First-principles data

According to r²SCAN, Sc2Ti5O13 in C2/c, No. 15 has a ρ_calc of 4.17 g/cm^3, a decomposition energy ΔE_d (compound minus competing phases) of 20 meV per atom and a cohesive energy (E_coh) of 6.86 eV atom⁻¹.